Calculations on Ag3Ba6Ge5 [Cm, no. 8] with DFT (r2SCAN) yield a Ba 5d partial density of states at the Fermi level per eV per Ba atom of 0.28, an Ag 4d partial density of states at the Fermi level per eV per Ag atom of 0.035, a Ge 4s partial density of states at the Fermi level per eV per Ge atom of 0.012 and a Ge 4p partial density of states at the Fermi level per eV per Ge atom of 0.29.

Calculations on laitakarite (Bi4Se2S) (at 1.5 gigapascals) with rVV10 yield a calculated energy gap of 0.00 eV.

With DFT (r2SCAN), we obtain for Sr2Ru2Ga3 [C2/m] a shear modulus of elasticity of 34.0 GPa, a tensile modulus of 88.4 GPa, a Poisson ratio (ν) of 0.30, a ρ of 6.46 g cm⁻³, a bulk modulus under hydrostatic loading of 70.0 GPa and a universal anisotropy factor AU of 2.2.

With G0W0+BSE, we obtain for C4H12Br4FeP [F-43m, no. 216] a binding energy E_bind of the lowest momentum-direct exciton of 2.267 eV, a first bright exciton energy EX of 2.729 eV and a refractive index at 589 nm including excitonic effects of 1.740.

Calculations on In3AsO7 [C2221, no. 20] with r²SCAN + spin-orbit coupling yield a bandgap (r2SCAN, SOC included) of 1.53 eV.

Calculations on the Al4InP4As (11-20) surface [R3m, no. 160] (7.9 Å thick film) with LAK yield a surface electron affinity (EA) of 3.99 eV.

Calculations on Ru3Mo2Nb [P-6m2, no. 187] with DFT (r2SCAN) yield a ρ of 10.90 g cm⁻³, a ⟨dNN⟩ of 2.702 Å, a lattice parameter a of 2.780 Å, a length of lattice vector c of 13.38 Å and an average of the 12 shortest interatomic distances from the Nb site of 2.810 Å.

Calculations on InAsSe [Pnma, no. 62] with the single-layer tool (HSE06, on r²SCAN+rVV10's structure) yield an Eg (HSE06, freestanding monolayer) of 1.86 eV.

With DFT (r2SCAN), we obtain for OsBa3N3 [P63/m, no. 176] a magnetic moment per atom of 0.00 μB per atom.

With r²SCAN+rVV10, we obtain for GaBiSe3 [P21/m, no. 11] a calculated energy gap of 0.70 eV.

Calculations on Pt7Ni4 [P-1, no. 2] with DFT (r2SCAN) yield a size of the spin moment per nickel atom with spin-orbit interaction included of 1.01 μB, a size of the spin moment per platinum atom with spin-orbit interaction included of 0.31 μB and a total spin mag. moment incl. SO coupling of 5.83 μB per formula unit.

With DFT (r2SCAN), we obtain for NdZnAsO [P4/nmm] a Zn-site Vzz of -0.82 ×10²¹ V/m², an EFG asymmetry parameter η at the Zn site of 0.00, a Zn NQCC (absolute value) of 2.41 MHz, a frequency of the uppermost Zn NQR line of 0.722 MHz, an As-site Vzz of -0.077 ×10²¹ V/m² and an EFG asymmetry parameter η at the As site of 0.00.

With rigid-ion Morse (force field), we obtain for Ca3BaGe4O12 [Pm, no. 6] (-2.4% (100) biaxial strain) (remark: doubtful) a strain energy of 17.98 meV atom⁻¹ and an average in-plane normal stress (+ tensile, − compressive) of -11.41 GPa.

With DFT (PBEsol), we obtain for BiAlCdSe [R3m, no. 160] a mean atomic volume of 30.0 Å^3/atom.

Calculations on Bi2Sn [C2/m, no. 12] with r²SCAN+rVV10 yield a ρ of 9.33 g cm⁻³.

Calculations on Sr2SbBr [I41/amd, no. 141] with r²SCAN+D4+SOC (remark: doubtful) yield an electron effective mass m* of 0.39 m0.

With hybrid DFT (HSE06), we obtain for silver(I) dicyanamide (AgC2N3) [Cmcm, no. 63] (ε_[001] = +1%, uniaxial) an electron effective mass m* of 0.43 m0.

Calculations on the Sn3Ir2 (010) surface [C2/c, no. 15] (12.0 Å thick film) with DFT (PBEsol) yield an E_surf of 1.14 J/m^2.

With r²SCAN+rVV10, we obtain for VMoSe4 [P-6m2] an electron effective mass m* of 1.20 m0.

With DFT (r2SCAN), we obtain for Ti3SnC2 MAX phase [P63/mmc] a R at λ = 450 nm of 46 %, a R at λ = 550 nm of 48 %, a R at λ = 633 nm of 47 % and a R at λ = 650 nm of 47 %.

Calculations on a neutral missing Zn atom (next to 3 Pd, 4 Pt and 1 Zn) in Zn4Pd2Pt3 [P-3m1, no. 164] (36-atom supercell, referenced to the pure elements) with DFT-LDA (remark: doubtful: it includes the strain energy of another functional's geometry) yield an E_form of 2.74 eV.

With PET-OMAD-S (machine-learned potential), we obtain for In3Li [I4/mmm, no. 139] (remark: without LO-TO splitting) a highest-frequency Γ mode without LO–TO splitting of 248 1/cm.

Calculations on CoCrV [P4/nmm, no. 129] with r²SCAN + spin-orbit coupling yield a magnetocrystalline anisotropy constant of -1.11 MJ/m³ and a magnetocrystalline anisotropy (MCA) of -0.084 meV per magnetic atom.

With r²SCAN with HSE06 band edges, we obtain for a missing K atom in Ca6K2Si4O15 [P2/c, no. 13] (remark: further charges may be stable) a zero-phonon line (ZPL) for electron capture at q = 0 of 5.15 eV, a relaxation energy for electron capture in charge state 0 of 1.38 eV, a mean phonon energy Eph for capture of an electron by the 0 charge state of 67 meV, a lower bound on the HR factor for electron capture at charge 0 of 20.5, a classical energy barrier to non-radiative electron capture by the defect in charge state 0 of 2.56 eV and a vertical emission energy for radiative electron capture by the 0 state of 3.76 eV.